Computed values

Crystal & Space group & System & Functional & Remark & Result \\
\hline
orthorhombic Na2KBO3 & Pmmn & F_O, Wyckoff position 2b at (0.25, 0.75, 0.96) & r²SCAN with HSE06 band edges & - & zero-phonon line (ZPL) for hole capture at q = 0 3.95 eV; Franck–Condon shift for hole capture at charge 0 2.92 eV; ⟨ħω⟩ (h⁺ capture, initial q = 0) 73 meV; HR factor S, lower limit (h⁺ capture, charge state 0) 39.7; classical barrier for nonradiative hole capture in charge state 0 0.09 eV \\
tetragonal Ga2GeSe & I-42d & Fe_Ga & r²SCAN with HSE06 band edges & further charges may be stable & zero-phonon line (ZPL) for hole capture at q = -1 0.72 eV; Franck–Condon shift for hole capture at charge -1 0.09 eV; emission peak energy for radiative hole capture in charge state -1 0.64 eV; emission linewidth at room temperature for hole capture by the -1 charge state 0.16 eV \\
cubic Y2SrO4 & Fd-3m & V_Y & r²SCAN with HSE06 band edges & - & zero-phonon transition energy for electron capture by the q = -2 defect 3.39 eV; reorganization energy for electron capture by the q = -2 defect 1.11 eV; avg. phonon energy (e⁻ capture at q = -2) 42 meV; lower bound on the Huang–Rhys factor S for electron capture in charge state -2 26.3; classical CC-diagram barrier to nonradiative electron trapping by a defect of charge -2 1.17 eV; emission peak energy for radiative electron capture in charge state -2 2.28 eV \\
tetragonal MgAg2GeS4 & I-4 & V_S & r²SCAN with HSE06 band edges & further charges may be stable & zero-phonon transition energy for electron capture by the q = +2 defect 1.43 eV; reorganization energy for electron capture by the q = +2 defect 0.67 eV; avg. phonon energy (e⁻ capture at q = +2) 29 meV; lower bound on the Huang–Rhys factor S for electron capture in charge state +2 23.2; classical CC-diagram barrier to nonradiative electron trapping by a defect of charge +2 0.21 eV; emission peak energy for radiative electron capture in charge state +2 0.76 eV \\
orthorhombic Pd3Nb2Se8 & Pbam & V_Se, Wyckoff site 4h, x = 0.07, y = 0.38, z = 0.5 & r²SCAN with HSE06 band edges & - & zero-phonon transition energy for electron capture by the q = +1 defect 0.69 eV; reorganization energy for electron capture by the q = +1 defect 0.08 eV; emission peak energy for radiative electron capture in charge state +1 0.61 eV; emission linewidth at room temperature for electron capture by the +1 charge state 0.15 eV \\
Zn2MoO4(TeO3) & P21 & N on O's site, site 2a at 0.5 0.11 0.73 & r²SCAN with HSE06 band edges & - & zero-phonon transition energy for electron capture by the q = 0 defect 3.11 eV; reorganization energy for electron capture by the q = 0 defect 0.95 eV; avg. phonon energy (e⁻ capture at q = 0) 75 meV; lower bound on the Huang–Rhys factor S for electron capture in charge state 0 12.6; classical CC-diagram barrier to nonradiative electron trapping by a defect of charge 0 1.24 eV; emission peak energy for radiative electron capture in charge state 0 2.16 eV \\
monoclinic Al2InSb3 & Cc & Sb_i & r²SCAN+rVV10 with HSE06 band edges & further charges may be stable & zero-phonon transition energy for electron capture by the q = 0 defect 0.94 eV; reorganization energy for electron capture by the q = 0 defect 0.13 eV; avg. phonon energy (e⁻ capture at q = 0) 23 meV; lower bound on the Huang–Rhys factor S for electron capture in charge state 0 5.5; classical CC-diagram barrier to nonradiative electron trapping by a defect of charge 0 1.28 eV; emission peak energy for radiative electron capture in charge state 0 0.81 eV \\
Bi2O2Se & C2/c & Sn on Bi's site & r²SCAN+rVV10 with HSE06 band edges & - & zero-phonon line (ZPL) for hole capture at q = -1 1.02 eV; Franck–Condon shift for hole capture at charge -1 0.48 eV; ⟨ħω⟩ (h⁺ capture, initial q = -1) 30 meV; HR factor S, lower limit (h⁺ capture, charge state -1) 15.7; classical barrier for nonradiative hole capture in charge state -1 0.16 eV; emission peak energy for radiative hole capture in charge state -1 0.54 eV \\